Computed values

Compound	Symmetry	Theory	Remark	Result
EuCuSF	#129	r2SCAN	the magnetic order is undecided	magnetic moment 7.0 μB per formula unit
NaAlGe	#129	r2SCAN+rVV10	-	magnetic moment 0.00 μB per formula unit
CaCu2Ga2	I4/mmm	PBEsol	-	magnetic moment per formula unit 0.00 μB
SrCa2PN	#62	r2SCANh	-	net magnetic moment 0.00 μB per formula unit
CoRhF6	#148	LDA	-	total magnetic moment 3.95 μB/formula unit
theta-MnN	I4/mmm	EV93	-	net moment 0.00 μB per formula unit
LiLa2TaO6	#148	HSE06	-	net moment 0.00 μB per formula unit
α-TeVO4	-	optPBE-vdW	-	net magnetic moment per formula unit 1.00 μB
NdYSc2O6	Pmn21	r2SCAN	4f moments left out	total spin moment 0.00 μB per formula unit
Bi2FeScO6	#123	PBEsol	another spin order may be lower	net magnetic moment 2.50 μB per formula unit
Ba3Sc2O5Br2	#139	HSE06+D3	-	magnetic moment per formula unit 0.00 μB
Ba2BiGaO6	#225	r2SCAN	-	net magnetic moment 0.00 μB/formula unit